Computed values

Task: estimate the r²SCAN result for Mo2WGa3O12 (C2/m).
Answer: unit-cell volume 382.7 Å³ and number of formula units Z 2

Task: estimate the LDA result for Cd2HgF6 (C2/c).
Answer: volume of the unit cell 461.5 Å³ and number of formula units Z 4